Simulation summary

According to r2SCAN+rVV10, C6H6Cl2N2OPd (P21/c) has an E above hull of 303 meV atom⁻¹, a cohesive energy Ec of 4.63 eV atom⁻¹ and a mass density of 2.34 g/cm^3.
At the r2SCAN level, Ge3La2Ni4Zn (P-4m2, tetragonal) shows an interband ε2 at 3 eV of 10 and an interband ε2 at 5 eV of 7.8.
According to r2SCAN, BiInSn4 (C2/m, monoclinic) has an unscreened free-carrier plasma energy ħω_p of 5.83 eV, a minimum unscreened plasma energy over polarizations of 5.62 eV, an energy of the lowest plasmon mode of 13.13 eV, a −ε1/ε2 at 633 nm of 1.4, a solar absorptance of an opaque sample of 16 % and a luminous transmittance T_lum for a 10 nm thin film of 13 %.
At the r2SCAN level, K2Se3V (P-1, triclinic) shows a TCW of -311 K.
At the r2SCAN+U+rVV10 level, K3VBr6 (R-3c) (at 300 K) shows a κL of 0.54 W/(m·K), a κ_lat without phonon-isotope scattering of 0.54 W/(m·K), a phonon thermal conductivity for a grain size of 100 nm of 0.46 W/(m·K), a lattice heat diffusivity of 0.43 mm²/s, a heat capacity at constant volume (Cv) of 1.26 MJ/(m³ K) and a heat-capacity-weighted mean anharmonic linewidth relative to frequency (%) of 7.3.
At the r2SCAN with HSE06 band edges level, a sodium vacancy in sodium zinc orthophosphate (P21/c, monoclinic) (remark: further charges may be stable) shows a number of unpaired electrons in the 0 charge state of 1 and a number of unpaired electrons in the -1 charge state of 0.00.
At the r2SCAN+U level, AlCo5O8 (R-3m, rhombohedral) shows an avg. Bader vol. (Co) of 8.6 Å^3, an avg. Bader vol. (Al) of 3.1 Å^3 and an avg. Bader vol. (O) of 10.8 Å^3.
At the rev-vdW-DF2 level, SSb2Te2 (P2/m, monoclinic) (-2% uniaxial strain along [010]) shows a median optical transition energy of 1.534 eV, a total energy per atom referenced to zero strain of 2.187 meV atom⁻¹ and a σ_uniaxial (tensile > 0) of -1.168 GPa.
At the r2SCAN level, Ge3IrLa2Ni4 (P-4m2, tetragonal) shows a closest Ni–Ge contact distance of 2.40 Å, a closest Ni–Ir contact distance of 2.45 Å and a closest La–Ni contact distance of 3.16 Å.
At the r2SCAN level, CoTi2Zn2 (I4/mmm, tetragonal) shows an electric field gradient (EFG) Vzz at titanium nuclei of 0.58 ×10²¹ V/m², a Ti quadrupolar asymmetry parameter ηQ of 0.21, a Ti NQCC (absolute value) of 3.45 MHz, a Ti NQR frequency ν_NQR (highest line) of 0.737 MHz, an electric field gradient (EFG) Vzz at cobalt nuclei of -2.51 ×10²¹ V/m² and a Co quadrupolar asymmetry parameter ηQ of 0.92.
According to r2SCAN+U, Ni3PtO2(BO3)2 (C2/m) (at 300 K) has a median group velocity of heat-carrying phonons along the direction of lowest thermal conductivity of 2.6 km/s and a median lifetime of the phonons responsible for heat conduction along the hardest heat-flow direction of 44 ps.
According to PBE0, the phosphorus-nitrogen pair (P_{Si}–N_{O}) in zircon (ZrSiO4) (remark: the host may rearrange around N_O–P_Si(+3)) has an Eb ((N_{O}-P_{Si})[3+] formed from N_{O}[2+] + P_{Si}[+], positive = bound) of -0.78 eV.
At the r2SCAN+U shifted to the HSE06 gap level, Cd2MnNpO6 (R-3) shows a computed onset energy in excess of the band gap Eg of 0.28 eV, a photon energy at which the direct absorption coefficient reaches 10 μm⁻¹ of 2.14 eV, a direct absorption coefficient at 589 nm of 4.9 per μm and an ideal solar cell efficiency η (thickness L = 0.5 μm, direct absorption) of 17.7 %.
At the HSE06 level, F8NaRe (P4/nmm, tetragonal) shows a computed minimum direct energy gap of 3.60 eV, a computed Eg (with SOC) of 3.55 eV and a computed lowest direct bandgap including spin-orbit interaction of 3.59 eV.
At the r2SCAN level, CaFe2In9 (P6/mmm, hexagonal) shows an electric field gradient (EFG) Vzz at calcium nuclei of -0.61 ×10²¹ V/m², a Ca quadrupolar asymmetry parameter ηQ of 0.55, a Ca NQCC (absolute value) of 0.602 MHz, a Ca NQR frequency ν_NQR (highest line) of 0.125 MHz, an electric field gradient (EFG) Vzz at iron nuclei of 4.42 ×10²¹ V/m² and a Fe quadrupolar asymmetry parameter ηQ of 0.25.
At the LDA level, GaN4Ti8 (I4/m, tetragonal) shows a mass density of 5.44 g/cm^3, a formation energy with respect to competing phases of 41 meV atom⁻¹ and a density of states at the Fermi energy of 0.58 per eV per atom.
At the HSE06 level, Np4PaS10 (I4/m, tetragonal) shows a computed minimum direct energy gap of 0.89 eV.
According to r2SCAN, Au2Ba (P6/mmm, hexagonal) has an electric field gradient (EFG) Vzz at barium nuclei of -0.31 ×10²¹ V/m², a Ba quadrupolar asymmetry parameter ηQ of 0.00, a Ba NQCC (absolute value) of 1.77 MHz and a Ba NQR frequency ν_NQR (highest line) of 0.884 MHz.
According to PBEsol, CuInPd2 (P4/mmm, tetragonal) has an atomic volume of 15.0 A^3/atom.
At the r2SCAN level, MnCoCuZn (F-43m) shows a Mn 3d PDOS at EF (states/eV/Mn atom) of 0.30, a Co 3d PDOS at EF (states/eV/Co atom) of 0.24, a Cu 3d PDOS at EF (states/eV/Cu atom) of 0.062 and a Zn 3d PDOS at EF (states/eV/Zn atom) of 0.011.
At the r2SCAN level, BCRe8 (P-6m2, hexagonal) shows a shear modulus of 203 GPa and an E of 519 GPa.
At the r2SCAN level, Y4Mg3Ga (P4/mmm) shows a net magnetization of 0.044 T and a spin polarization at the Fermi level of 13 %.
According to r2SCAN, AgCuGa2O4 (P-6m2, hexagonal) has a vibrational free energy F_vib at T = 50 K of 63 meV atom⁻¹, a vibrational free energy F_vib at T = 100 K of 61 meV atom⁻¹, a vibrational free energy F_vib at T = 200 K of 50 meV atom⁻¹, a vibrational free energy F_vib at T = 298 K of 32 meV atom⁻¹, a vibrational free energy F_vib at T = 600 K of -60 meV atom⁻¹ and a vibrational free energy F_vib at T = 1000 K of -238 meV atom⁻¹.
According to PBEsol, CoFeMnNi5 (Amm2, orthorhombic) has an atomic volume of 10.7 A^3/atom.
According to HSE06, Ti3MoSi4 (Pmmm) (+3% biaxial strain in the (001) plane) has a computed bandgap energy of 0.00 eV.
At the r2SCAN level, Ge2HfO8Ti (I-4m2, tetragonal) shows a closest Ge–O contact distance of 1.73 Å, a closest Ti–O contact distance of 2.02 Å and a closest Hf–O contact distance of 2.07 Å.
At the r2SCAN level, FeGeMn (P-62m, hexagonal) shows a computed bandgap energy of 0.00 eV.
According to r2SCAN+rVV10, Pnma YFeO3 (100) covered by Fm-3m Ar (110) has an interface separation energy of 0.17 J/m2, a smallest cross-interface atomic separation of 3.23 Å and an interface dipole Δ of -0.44 eV.
At the r2SCAN level, AlBaH5 (Pna21, orthorhombic) shows a mean energy of the longitudinal polar phonons of 81 meV.
According to HSE06, (C2H6)(CH4)(HCl)2(PBrF2) (P1, triclinic) has a computed minimum direct energy gap of 6.28 eV.
At the HSE06 level, Pb4SSe2Te (R3m) shows a computed bandgap energy of 0.91 eV.
According to HSE06 + SOC, electrons in C6H5NO7PbS (P-1, triclinic) (remark: The electrons are so heavy that they may hop rather than move in bands, which the calculation assumes) has a Seebeck coefficient at room temperature and a carrier concentration of 1e+18 cm⁻³ of -688 uV/K, a Seebeck coefficient at room temperature and a carrier concentration of 1e+19 cm⁻³ of -489 uV/K, a Seebeck coefficient at room temperature and a carrier concentration of 1e+20 cm⁻³ of -291 uV/K and a Seebeck coefficient at room temperature and a carrier concentration of 1e+21 cm⁻³ of -93 uV/K.